DFT results

We ran the study of a defect (r2SCAN+rVV10, along one configuration coordinate) on S-site Sn in ordered Hg0.25Cd0.75S [P-43m, #215] and found that its HR factor of the defect is 114.5.